DFT results

- AgSb2 [P-3m1]: HSE06 unit-cell volume 77.06 Å³, number of formula units Z 1, volume per atom 25.69 Å³
- Nb2WSe6 [C2/m]: HSE06+D3(BJ) unit-cell volume (18 atoms) 363.0 Å³
- trigonal Al<sub>2</sub>GaN<sub>3</sub> [P-3m1, no. 164]: PET-MAD-S 1.6 (machine-learned potential) volume of the conventional unit cell (Z = 1) 51.66 Å³, volume per atom 8.610 Å³
- triclinic Ag<sub>8</sub>GaAs<sub>7</sub>Se<sub>16</sub> [P-1, no. 2]: r²SCANh unit-cell volume (Z = 1) 723.5 Å³
- monoclinic NaYNiRuO<sub>6</sub> [Pc, no. 7]: r²SCAN+U cell volume V (Z = 2) 219.6 Å³
- orthorhombic Ti<sub>4</sub>Cu<sub>3</sub>Ag<sub>3</sub> [Amm2, no. 38]: PET-OMat-S (machine-learned potential) (remark: not the ground state) unit-cell volume (20 atoms) 316.3 Å³, volume per atom 15.82 Å³
- CsCuMoS4 [F-43m]: r2SCAN unit cell volume (Z = 4) 1054 Å³
- tetragonal RbAgC<sub>2</sub> [P4/mmm, no. 123]: rMS-RPBEl volume of the conventional unit cell (4 atoms) 118.4 Å³
- orthorhombic MoPt<sub>3</sub> [Pmmn, no. 59]: HISS unit cell volume (8 atoms) 118.8 Å³, volume per atom 14.85 Å³
- In [Fm-3m]: LDA volume of the unit cell (4 atoms) 99.41 Å³
- hexagonal HfWN<sub>2</sub> [P-6, no. 174]: PBEsol conventional cell volume (Z = 3) 135.4 Å³
- monoclinic Y<sub>6</sub>Ge<sub>2</sub>TeSe<sub>3</sub> [C2/m, no. 12]: r²SCAN+rVV10 cell volume V (24 atoms) 607.0 Å³, volume per atom 25.29 Å³